formula  space group  method  result
orthorhombic ordered Hf$_{2.5}$Ti$_{2.5}$Si$_3$  Amm2  r2SCAN meta-GGA  states at Fermi level with spin-orbit coupling 0.42 per eV per atom; cohesive energy with spin-orbit coupling 5.93 eV/atom
rhombohedral Mg$_2$Ti$_2$Ir$_3$  R$\bar{3}$m  r2SCAN meta-GGA  states at Fermi level with spin-orbit coupling 0.64 per eV per atom; cohesive energy with spin-orbit coupling 5.24 eV/atom
tetragonal Rh$_3$PdPt$_4$  I4/mmm  r2SCAN meta-GGA  states at Fermi level with spin-orbit coupling 1.42 per eV per atom
orthorhombic Ag$_3$InSn$_2$  Cmcm  r2SCAN meta-GGA  states at Fermi level with spin-orbit coupling 0.26 per eV per atom